Calculated properties

When SrAl2SiO6 (C2/c) is calculated with DFT (r2SCAN), the ion-clamped dielectric constant is 2.70, the lattice contribution to the permittivity ε_latt is 5.24, the optical index n is 1.64, the optical anisotropy Δn is 0.042, the electronic zero-frequency reflectivity R(0) is 0.059 and the electronic polarizability is 11.3 Å³ per formula unit.

We ran DFT (r2SCAN) on rhombohedral Ge3(PO4)F3 (R3) (remark: has imaginary modes) and found that its ion-clamped dielectric constant is 3.02, its optical index n is 1.74, its optical anisotropy Δn is 0.015, its electronic zero-frequency reflectivity R(0) is 0.073, its electronic polarizability is 17.0 Å³ per formula unit and its highest polar longitudinal optical phonon frequency is 1094 cm⁻¹.

When triclinic KAlSi3O8 (P-1) is calculated with hybrid DFT (HSE06), the ion-clamped dielectric constant is 2.27, the optical index n is 1.51, the optical anisotropy Δn is 0.008, the electronic zero-frequency reflectivity R(0) is 0.041 and the electronic polarizability is 12.9 Å³ per formula unit. In the lab, it shows a refractive index of 1.525 (microcline, at 589 nm) and a size of the birefringence of 0.007 (microcline, at 589 nm).

We ran r2SCAN and PBEsol+U on orthorhombic ZnInCrS4 (Imma) and found that its ion-clamped dielectric constant is 8.45, its lattice contribution to the permittivity ε_latt is 4.74, its optical index n is 2.91, its optical anisotropy Δn is 0.092, its electronic zero-frequency reflectivity R(0) is 0.238 and its electronic polarizability is 23.5 Å³ per formula unit.

We ran DFT (r2SCAN) on hexagonal Er3CuSiS7 (P63) and found that its ion-clamped dielectric constant is 6.89, its lattice contribution to the permittivity ε_latt is 8.30, its optical index n is 2.63, its optical anisotropy Δn is 0.054, its electronic zero-frequency reflectivity R(0) is 0.201 and its electronic polarizability is 37.2 Å³ per formula unit.

We ran r2SCAN+U and HSE06 on Sr2FeO3Cl (P4/nmm) and found that its ion-clamped dielectric constant is 3.86, its lattice contribution to the permittivity ε_latt is 11.1, its optical index n is 1.97, its optical anisotropy Δn is 0.090, its electronic zero-frequency reflectivity R(0) is 0.106 and its electronic polarizability is 12.9 Å³ per formula unit.

When orthorhombic chromium(II) orthosilicate (Cr2SiO4) (Fddd) is calculated with hybrid DFT (HSE06), the ion-clamped dielectric constant is 3.76, the optical index n is 1.94, the optical anisotropy Δn is 0.112, the electronic zero-frequency reflectivity R(0) is 0.102 and the electronic polarizability is 8.81 Å³ per formula unit.

We ran hybrid DFT (HSE06) on cubic Ba2SmOsO6 (Fm-3m) and found that its ion-clamped dielectric constant is 4.78, its optical index n is 2.19, its optical anisotropy Δn is 0.000, its electronic zero-frequency reflectivity R(0) is 0.139 and its electronic polarizability is 20.2 Å³ per formula unit.

We ran DFT (r2SCAN) on hexagonal ScAlCO (P63mc) and found that its ion-clamped dielectric constant is 7.02, its lattice contribution to the permittivity ε_latt is 12.1, its optical index n is 2.65, its optical anisotropy Δn is 0.400, its electronic zero-frequency reflectivity R(0) is 0.204 and its electronic polarizability is 7.39 Å³ per formula unit.

We ran r2SCAN+U and HSE06 on cubic molybdenum trifluoride (MoF3) (Pm-3m) and found that its ion-clamped dielectric constant is 2.43, its lattice contribution to the permittivity ε_latt is 2.00, its optical index n is 1.56, its optical anisotropy Δn is 0.000, its electronic zero-frequency reflectivity R(0) is 0.048 and its electronic polarizability is 5.36 Å³ per formula unit.

When orthorhombic SrNiF4 (Cmc21) is calculated with r2SCAN+U and HSE06, the ion-clamped dielectric constant is 2.28, the lattice contribution to the permittivity ε_latt is 7.29, the optical index n is 1.51, the optical anisotropy Δn is 0.038, the electronic zero-frequency reflectivity R(0) is 0.041 and the electronic polarizability is 5.74 Å³ per formula unit.

We ran hybrid DFT (HSE06) on orthorhombic CsSmSiS4 (P212121) and found that its ion-clamped dielectric constant is 4.22, its optical index n is 2.05, its optical anisotropy Δn is 0.194, its electronic zero-frequency reflectivity R(0) is 0.119 and its electronic polarizability is 23.3 Å³ per formula unit.